First-principles data

r2SCAN meta-GGA run on monoclinic LaBS3 (space group P2_1/m), (100) facet, 5.0 Å film finished: E_vac − E_VBM = 5.8 eV
r2SCAN meta-GGA run on cubic intermetallic Sc12Fe6Sn (space group Im-3) finished: C11 = 112 GPa, C12 = 49.8 GPa, C44 = 38.4 GPa
r2SCAN meta-GGA run on tetragonal intermetallic RhZn3 (space group I4/mmm) finished: shear modulus = 48.8 GPa, Young's modulus = 132 GPa, Poisson's ratio σ = 0.35, mass density = 9.22 g cm⁻³, B = 150 GPa, elastic anisotropy index Aᵁ = 3.6
r2SCAN meta-GGA run on tetragonal intermetallic CrIrPt2 (space group P4/mmm) finished: optical reflectivity R at 450 nm = 64 %, optical reflectivity R at 550 nm = 58 %, optical reflectivity R at 633 nm = 63 %, optical reflectivity R at 650 nm = 63 %
rev-vdW-DF2 run on Hf2ZrSnS8 (space group P1), P1 order finished: reciprocal of the direction-averaged inverse hole effective mass = 0.695 mₑ, relative energy vs. C2/m ordering = 1.287 meV atom⁻¹
r2SCAN+rVV10 run on C4H10CaN2O10 (space group C2/c) finished: N quadrupolar coupling magnitude = 0.284 MHz, highest N NQR frequency = 0.221 MHz
GW (G₀W₀@r2SCAN) run on monoclinic Mn5MgSSe5 (space group Cm), on the lattice of Ca5MgSSe5 finished: theoretical band gap = 1.4 eV
HSE06 hybrid DFT run on CaRhPdGe2 (space group I-4m2) finished: theoretical band gap = 0.0 eV